Simulation summary

- B20 CoGe: PBEsol+DMFT electronic heat capacity coefficient γ 1.698 mJ/(mol K²)
- orthorhombic TaVCo₆ (space group Cmmm): PBEsol+DMFT electronic heat capacity coefficient γ 55.672 mJ/(mol K²)
- orthorhombic Ru₂Ge (space group Immm): PBEsol+DMFT electronic heat capacity coefficient γ 9.198 mJ/(mol K²)
- trigonal Rh₂AlGa (space group P-3m1), (3,3) superlattice: PBEsol+DMFT electronic heat capacity coefficient γ 3.220 mJ/(mol K²)
- TaVCSe2 (space group P3m1), on the lattice of TaNbCSe2: PBEsol+DMFT electronic heat capacity coefficient γ 3.715 mJ/(mol K²)
- L12 TaCo3 (space group Pm-3m), (311) surface, 5.4 Å film: PBEsol+DMFT electronic heat capacity coefficient γ 38.464 mJ/(mol K²)
- WCo5 (space group Cmmm): PBEsol+DMFT electronic heat capacity coefficient γ 44.352 mJ/(mol K²)
- orthorhombic TiNb₂TaC₄ (space group Pmm2): PBEsol+DMFT electronic heat capacity coefficient γ 7.496 mJ/(mol K²)
- Ti4CoAu (space group P4/mmm): PBEsol+DMFT electronic heat capacity coefficient γ 14.646 mJ/(mol K²)
- hexagonal Mn (space group P6₃/mmc): PBEsol+DMFT electronic heat capacity coefficient γ 4.190 mJ/(mol K²) [experiment: Mn (α, I-43m): Sommerfeld coefficient = 13.8 mJ/(mol K²)]
- trigonal NbMn₈Fe₃ (space group P3m1): PBEsol+DMFT electronic heat capacity coefficient γ 51.82 mJ/(mol K²)
- Nb4N5 (space group I4/m), (110) surface, 4.8 Å film: PBEsol+DMFT electronic heat capacity coefficient γ 6.984 mJ/(mol K²)
- tetragonal Co₄CuAg (space group P4/mmm): PBEsol+DMFT electronic heat capacity coefficient γ 169.08 mJ/(mol K²)
- rhombohedral NiAu (space group R-3m), lattice fixed to that of PtAu: PBEsol+DMFT electronic heat capacity coefficient γ 53.18 mJ/(mol K²)
- Ti2SnAsTe2 (space group P-4m2): PBEsol+DMFT electronic heat capacity coefficient γ 8.634 mJ/(mol K²)
- hexagonal Ni₃In₂Ge (space group P6/mmm): PBEsol+DMFT electronic heat capacity coefficient γ 11.142 mJ/(mol K²)
- rhombohedral HfTaTi₃Ir (space group R3m): PBEsol+DMFT electronic heat capacity coefficient γ 20.094 mJ/(mol K²)
- trigonal CoCuAl (space group P3m1): PBEsol+DMFT electronic heat capacity coefficient γ 22.926 mJ/(mol K²)
- trigonal HfTiVS₆ (space group P3m1): PBEsol+DMFT electronic heat capacity coefficient γ 28.980 mJ/(mol K²)
- monoclinic Ti₂Al₃ (space group C2/m): PBEsol+DMFT electronic heat capacity coefficient γ 14.255 mJ/(mol K²)
- tetragonal ZrV₂Ga₄(101) surface (space group I4/mmm), 4.0 Å thick: PBEsol+DMFT electronic heat capacity coefficient γ 38.451 mJ/(mol K²)
- tetragonal HfFeBC (space group P4/nmm), +4.5% (001) biaxial strain: PBEsol+DMFT (remark: not the ground state) electronic heat capacity coefficient γ 15.604 mJ/(mol K²)
- cubic Ti₃Ru (space group Fm-3m): PBEsol+DMFT electronic heat capacity coefficient γ 25.676 mJ/(mol K²)
- tetragonal TiNi₆Sb (space group P4/mmm): PBEsol+DMFT electronic heat capacity coefficient γ 10.736 mJ/(mol K²)
- Ta6FeAl2 (space group P-62m): PBEsol+DMFT electronic heat capacity coefficient γ 13.968 mJ/(mol K²)
- MoVC2 (space group P-3m1): PBEsol+DMFT electronic heat capacity coefficient γ 9.412 mJ/(mol K²)
- orthorhombic Hf₃TiMn₃Ir (space group Pmmm): PBEsol+DMFT electronic heat capacity coefficient γ 26.552 mJ/(mol K²)
- Nb2N (space group R-3m): PBEsol+DMFT electronic heat capacity coefficient γ 5.271 mJ/(mol K²)
- HfNiAuAl (space group P-3m1), (10-10) surface, 3.7 Å film: PBEsol+DMFT electronic heat capacity coefficient γ 6.484 mJ/(mol K²)
- orthorhombic Hf₃Co₂PtGe₃ (space group Amm2): PBEsol+DMFT electronic heat capacity coefficient γ 21.501 mJ/(mol K²)
- Ni2Se3 (space group R-3c), (10-11) surface, 7.5 Å film: PBEsol+DMFT electronic heat capacity coefficient γ 11.930 mJ/(mol K²)
- rhombohedral IrRh₂CoAl₄(10-10) surface (space group R-3m), 3.6 Å thick: PBEsol+DMFT electronic heat capacity coefficient γ 47.344 mJ/(mol K²)